Q: What does DFT (r2SCAN) give for In1 Lu3 O6 (Ia-3)?
A: The formation energy is -3.34 eV per atom.

Task: estimate the DFT (r2SCAN) result for Cu1 Nd1 O2 (R-3m).
Answer: bulk modulus 117 GPa

Task: estimate the DFT (r2SCAN) result for Be2 O4 Si1 (R-3).
Answer: electron Frohlich coupling 1.49, electron polaron binding 189 meV, electron polaron mass 0.68 m_e, hole Frohlich coupling 3.69 and hole polaron binding 482 meV

Task: estimate the DFT (r2SCAN) result for Eu1 O16 V4 Y3 (C222).
Answer: electrons per atom (filled shells, V 3d) 2.9, band centre from the valence band top (filled shells, V 3d) -3.14 eV, electrons per atom (filled shells, O 2p) 4.8 and band centre from the valence band top (filled shells, O 2p) -2.07 eV